{"compound": "ScMg2Ga3", "space_group": "P4/mmm", "method": "r²SCAN", "energy above the convex hull [meV per atom]": 104, "cohesion energy [eV per atom]": 2.95, "density of states at the Fermi level [per eV per atom]": 0.36, "bare linear specific-heat coefficient γb [mJ/(mol K²)]": 5.16, "mass density [g/cm³]": 4.54}
{"compound": "Co2Ni", "space_group": "C2/m", "method": "r²SCAN", "energy above the convex hull [meV per atom]": 34, "cohesion energy [eV per atom]": 4.69, "density of states at the Fermi level [per eV per atom]": 0.84, "bare linear specific-heat coefficient γb [mJ/(mol K²)]": 5.94, "mass density [g/cm³]": 9.22}
{"compound": "GdRhSi3", "space_group": "I4mm", "method": "r²SCAN", "energy above the convex hull [meV per atom]": 0.0, "cohesion energy [eV per atom]": 5.50, "density of states at the Fermi level [per eV per atom]": 0.31, "bare linear specific-heat coefficient γb [mJ/(mol K²)]": 3.65, "mass density [g/cm³]": 6.73}
{"compound": "IrIBr6", "space_group": "C2/m", "method": "r2SCAN+rVV10", "energy above the convex hull [meV per atom]": 105, "cohesion energy [eV per atom]": 2.35, "density of states at the Fermi level [per eV per atom]": 0.67, "bare linear specific-heat coefficient γb [mJ/(mol K²)]": 12.56, "mass density [g/cm³]": 4.84, "ΔEf with SOC [eV per atom]": -0.126}